Simulation summary

When Li2MnGeSe4 (Pc) is calculated with r2SCAN meta-GGA, the conventional cell volume (Z = 2) is 387.2 Å³.

We ran PET-OMat-S (machine-learned potential) on vacancy-ordered double perovskite Cs<sub>2</sub>PtBr<sub>6</sub> and found that its unit cell volume is 1352 Å³, its number of formula units Z is 4 and its volume per atom is 37.54 Å³.

We ran DFT (PBEsol) on La<sub>4</sub>Ga<sub>4</sub>O<sub>4</sub>Se<sub>3</sub>S<sub>5</sub> (Pm, no. 6) and found that its volume of the unit cell (20 atoms) is 373.0 Å³.

We ran SevenNet-l3i5 (machine-learned potential) on Ba<sub>2</sub>CaB<sub>2</sub>S<sub>6</sub> (C2/m, no. 12) and found that its volume of the conventional unit cell is 544.7 Å³ and its number of atoms in the cell is 22.

When Ca<sub>2</sub>BiF (P4/nmm, no. 129) is calculated with HSE06 hybrid DFT, the cell volume V is 195.6 Å³ and the number of atoms in the cell is 8.

We ran r2SCAN meta-GGA on GdBi<sub>11</sub>O<sub>12</sub>(CO<sub>3</sub>)(SO<sub>3</sub>)<sub>5</sub> (P1, no. 1) and found that its conventional cell volume (48 atoms) is 678.7 Å³.

When Co<sub>5</sub>SbTe<sub>2</sub> (I4/mmm, no. 139) is calculated with r²SCAN+rVV10, the volume of the conventional unit cell is 267.8 Å³ and the number of atoms in the cell is 16.

We ran r2SCAN meta-GGA on Li<sub>3</sub>Rh<sub>2</sub> (I4/mmm, no. 139) and found that its unit-cell volume is 134.7 Å³ and its number of atoms in the cell is 10.

We ran r²SCAN+U on Ba<sub>3</sub>CaLa<sub>2</sub>Cu<sub>6</sub>O<sub>13</sub> (Cm, no. 8) and found that its unit cell volume (Z = 2) is 718.0 Å³ and its volume per atom is 14.36 Å³.

When CsYCdSe3 (Cmcm) is calculated with vdW-DF3-opt2, the unit cell volume is 738.2 Å³ and the number of atoms in the cell is 24.

When CsAc<sub>3</sub>F<sub>10</sub> (Fm-3m, no. 225) is calculated with r2SCAN meta-GGA, the volume of the conventional unit cell is 2107 Å³, the number of formula units Z is 8 and the volume per atom is 18.81 Å³.

We ran PET-OMAD-S (machine-learned potential) on LaVO<sub>4</sub> (I4<sub>1</sub>/a, no. 88) and found that its unit-cell volume (24 atoms) is 325.3 Å³.

We ran LAK on SbBi<sub>3</sub> (Im-3m, no. 229) and found that its volume of the unit cell is 290.3 Å³, its number of atoms in the cell is 8 and its volume per atom is 36.29 Å³.

We ran DFT (PBEsol) on CsRb<sub>4</sub>F<sub>5</sub> (C2/m, no. 12) and found that its unit-cell volume is 458.4 Å³ and its number of formula units Z is 2.

We ran r²SCAN+U on Cs<sub>3</sub>CoFe<sub>3</sub>O<sub>8</sub> (P1, no. 1) and found that its volume of the conventional unit cell (15 atoms) is 287.6 Å³.

We ran r2SCAN meta-GGA on PbAl<sub>2</sub>O<sub>4</sub> (Pna2<sub>1</sub>, no. 33) and found that its cell volume is 425.6 Å³ and its number of formula units Z is 4.

When Ca<sub>2</sub>ZnN<sub>2</sub> (I4/mmm, no. 139) is calculated with r2SCAN meta-GGA, the volume of the conventional unit cell (10 atoms) is 159.4 Å³.

When AuCu3-type LuPd<sub>3</sub> is calculated with MS2, the volume of the conventional unit cell (Z = 1) is 65.40 Å³.

We ran PET-OMat-S (machine-learned potential) on ThCr2Si2-type BaPd<sub>2</sub>As<sub>2</sub> (I4/mmm, no. 139) and found that its volume of the conventional unit cell is 216.3 Å³, its number of formula units Z is 2 and its volume per atom is 21.63 Å³.

When Au<sub>4</sub>ZrS<sub>4</sub> (I-42m, no. 121) is calculated with SCAN+rVV10, the cell volume (Z = 2) is 393.9 Å³ and the volume per atom is 21.88 Å³.

We ran DFT-LDA on CoPt3Si8 (Pm-3m) and found that its unit cell volume (Z = 1) is 176.9 Å³.

We ran rigid-ion Morse (force field) on ordered Sn<sub>0.25</sub>Ge<sub>0.25</sub>Si<sub>0.5</sub>O<sub>2</sub> (P1, no. 1) and found that its volume of the unit cell is 199.1 Å³ and its number of atoms in the cell is 12.

When Fr<sub>2</sub>PI<sub>4</sub>Br (I4mm, no. 107) is calculated with r²SCAN+D3(BJ)-ATM, the unit cell volume is 754.9 Å³ and the number of formula units Z is 2.

When FeSi-type OsSi (P213) is calculated with PET-OMATPES (a learned potential that was trained on r²SCAN), at its own relaxed structure and not DFT's, the unit cell volume is 108.3 Å³ and the number of atoms in the cell is 8.